Calculated properties

CsNpP2O8 (P-3)
functional: DFT-r2SCAN
average volume per atom: 18 Å^3/atom

NiPdSb6 (C2/m)
functional: r2SCAN+rVV10
average volume per atom: 25 Å^3/atom